DFT results

Compound	Space group	Theory	Result
Hf4ON	P2_1/c, #14	r²SCAN	DOS(E_F) (with SOC) 0.44 per eV per atom; E_coh (SOC) 6.90 eV atom⁻¹
K2AuTeO6	C2/m, #12	r²SCAN	DOS(E_F) (with SOC) 0.34 per eV per atom
Sr2HfZrAs4	P2/m	r²SCAN	DOS(E_F) (with SOC) 0.11 per eV per atom
BaTa2F11 (barium tantalum fluoride)	Ibam, #72	r²SCAN	DOS(E_F) (with SOC) 0.07 per eV per atom
intermetallic MgAu7Al2	I4/mmm, #139	r²SCAN	DOS(E_F) (with SOC) 0.29 per eV per atom
Nb12IrIn3	Pmmm	r²SCAN	DOS(E_F) (with SOC) 0.95 per eV per atom
intermetallic Ba2AgAu	Amm2, #38	r²SCAN	DOS(E_F) (with SOC) 0.74 per eV per atom
Sr2CePaN4	P2/m	r²SCAN	DOS(E_F) (with SOC) 0.40 per eV per atom
SrPt2Bi2	P21/m	r2SCAN+rVV10	DOS(E_F) (with SOC) 0.42 per eV per atom
Pd2PtSb	F-43m	r²SCAN	DOS(E_F) (with SOC) 0.51 per eV per atom
CuAu2InTe4 (copper gold indium telluride)	I-42m, #121	r2SCAN+rVV10	DOS(E_F) (with SOC) 0.53 per eV per atom
Sr2Rh4IrSb3 (strontium rhodium iridium antimonide)	P-4m2, #115	r²SCAN	DOS(E_F) (with SOC) 0.57 per eV per atom
intermetallic RhAu4	I4/m, #87	r²SCAN	DOS(E_F) (with SOC) 0.49 per eV per atom
La2ZrPt3Ge4 (lanthanum zirconium platinum germanide)	P-4m2, #115	r²SCAN	DOS(E_F) (with SOC) 0.41 per eV per atom
PaPuV2O8 (protactinium plutonium vanadium oxide)	P1, #1	r²SCAN	DOS(E_F) (with SOC) 0.18 per eV per atom
intermetallic Sc4Ir3Al16	P4/mmm, #123	r²SCAN	DOS(E_F) (with SOC) 0.21 per eV per atom; E_coh (SOC) 4.69 eV atom⁻¹
K3SrAm2O6 (potassium strontium americium oxide)	C2/m, #12	r²SCAN	DOS(E_F) (with SOC) 0.11 per eV per atom
GaHf2Te4 (gallium hafnium telluride)	C2/m, #12	r2SCAN+rVV10	DOS(E_F) (with SOC) 0.36 per eV per atom
Ca2Rh5B2Sb	P4/mbm	r²SCAN	DOS(E_F) (with SOC) 0.44 per eV per atom
Sc5GeBi4	I4/m, #87	r2SCAN+rVV10	DOS(E_F) (with SOC) 0.23 per eV per atom
YbSb2S4	Pnma, #62	r²SCAN	DOS(E_F) (with SOC) 0.76 per eV per atom
Ti5Pt	Cmmm	r²SCAN	DOS(E_F) (with SOC) 0.72 per eV per atom; E_coh (SOC) 5.11 eV atom⁻¹
Ca3TaNb2N6 (calcium tantalum niobium nitride)	C2/m, #12	r²SCAN	DOS(E_F) (with SOC) 0.38 per eV per atom; E_coh (SOC) 6.00 eV atom⁻¹
intermetallic Ca2Au3Al2	Cmcm, #63	r²SCAN	DOS(E_F) (with SOC) 0.38 per eV per atom
Hf3AuN (hafnium gold nitride)	Pm-3m, #221	r²SCAN	DOS(E_F) (with SOC) 0.50 per eV per atom
intermetallic Ca2Ir3Al9	Cmcm, #63	r²SCAN	DOS(E_F) (with SOC) 0.34 per eV per atom; E_coh (SOC) 4.77 eV atom⁻¹
intermetallic Hf2AgZn16	R3m, #160	r²SCAN	DOS(E_F) (with SOC) 0.21 per eV per atom
intermetallic HoAuSn	P6_3mc, #186	r²SCAN	DOS(E_F) (with SOC) 0.12 per eV per atom
HfTi3Se (hafnium titanium selenide)	Pnma, #62	r²SCAN	DOS(E_F) (with SOC) 0.78 per eV per atom
intermetallic Mg3HfZr	P6_3mc, #186	r²SCAN	DOS(E_F) (with SOC) 0.66 per eV per atom; E_coh (SOC) 3.25 eV atom⁻¹
Ti6GaSn2	P-62m	r²SCAN	DOS(E_F) (with SOC) 0.70 per eV per atom
EuAl2AmO6 (europium aluminum americium oxide)	Imm2, #44	r²SCAN	DOS(E_F) (with SOC) 0.65 per eV per atom